Simulation summary

Sc3CuAl3 [Imm2, No. 44] by r2SCAN → distance between the nearest copper and aluminum atoms 2.43 Å, minimum Al–Al interatomic distance 2.61 Å, distance between the nearest scandium and copper atoms 2.82 Å, distance between the nearest scandium and aluminum atoms 2.91 Å
WZr3Si3Ge [Pm] by PET-OMat-S (machine-learned potential) → V/N 17 A^3/atom
Ba2Ga3Al [Cm] by PBEsol → electron-phonon resistivity at 300 K 62 μΩ·cm
LaPdPt2Ga2 [P-3m1, No. 164] by r2SCAN → shear modulus G 39.8 GPa, Young's modulus E 108 GPa, Poisson ratio 0.36, ρ 11.4 g/cm^3, hydrostatic bulk modulus 123 GPa, universal anisotropy index A^U 0.75
MgOs3B4 [Cmcm, No. 63], electron transport by HSE06+SOC → thermoelectric power at 600 K and a carrier density of 1e+18 cm⁻³ -3 μV K⁻¹, thermoelectric power at 600 K and a carrier density of 1e+19 cm⁻³ -3 μV K⁻¹, thermoelectric power at 600 K and a carrier density of 1e+20 cm⁻³ -2 μV K⁻¹, thermoelectric power at 600 K and a carrier density of 1e+21 cm⁻³ 3 μV K⁻¹
Bi2HgNpO8 [Cmmm, No. 65] by r2SCAN → lightness (L*) 53, a* (CIELAB colour) -4, CIELAB b* -7, C* value in CIELAB color space 8
rock-salt calcium telluride [Fm-3m, No. 225] by r2SCAN+rVV10 → ρ 4.36 g/cm^3, E_coh 4.29 eV atom⁻¹; vs observed: density 4.33 g/cm³ (B1), cohesive energy 662 kJ/mol (heats of formation)
Mn2Co5SiB2 [P4/mbm, No. 127] by r2SCAN → distance between the nearest cobalt and boron atoms 2.01 Å, distance between the nearest cobalt and silicon atoms 2.34 Å, distance between the nearest manganese and boron atoms 2.38 Å
CeAl4 [I4/mmm, No. 139] by r2SCAN → ρ 4.00 g/cm^3, formation energy with respect to competing phases 29 meV atom⁻¹, E_coh 4.01 eV atom⁻¹, DOS at the Fermi level 0.74 per eV per atom; vs observed: density 4.253 g/cm³ (tetragonal, X-ray density)
Li6Zn2In4Ga8Se12S5 [P3m1, No. 156] by r2SCAN+rVV10 → V/N 23 A^3/atom
Y6TcI10 [P-1, No. 2] by r2SCAN+rVV10 → formation enthalpy -1.3 eV atom⁻¹
Mg2Si (magnesium silicide) [Fm-3m, No. 225], (111) slab by r2SCAN+rVV10 → surface EA (semi-local DFT) 2.88 eV, depth of the valence band maximum below the vacuum level in semilocal DFT 3.28 eV
P63/mmc Cd(0001) on Fd-3m La2Hf2O7(110) by r2SCAN+rVV10 (remark: this method failed a lab check: work of separation) → W_sep 0.51 J/m2
YNiAl [P-62m, No. 189] by r2SCAN → unscreened Drude plasma energy 4.04 eV, lowest principal unscreened plasma frequency 3.32 eV, lowest bulk plasmon energy 14.83 eV, solar absorptance of an opaque sample 41 %, T_vis of a 10 nm film 22 %, hyperbolic spectral bandwidth Δ(ħω) 0.00 eV
CsCl-type LuHg by PBEsol+SOC → electron-phonon coupling strength 0.47, percentage of the electron-phonon coupling constant λ from the three lowest branches 67 %, Tc 0.38 K, superconducting critical temperature Tc (anisotropic calculation) 0.39 K, critical temperature Tc estimated with McMillan's equation 0.44 K, Tc^AD 0.45 K
RbOsF6 [R-3m, No. 166], in the CsOsF6 lattice by HSE12 → min. optical phonon freq. at Γ (imag. as negative) 20.40 1/cm